According to r²SCAN+D3(BJ), C8H20AsLiO4 (C2/c) (remark: another spin order may be lower) has a magnetic moment per formula unit of 2.00 μB.
According to r²SCAN+rVV10, P2Sr2Zn (Pmmn) has a magnetic moment per formula unit of 0.00 μB.
At the PBE level, GaGeSiV9 (Pmm2) shows a magnetic moment per formula unit of 1.19 μB.
At the r²SCAN level, Be2O4Si (Pmn21) shows a magnetic moment per formula unit of 0.00 μB.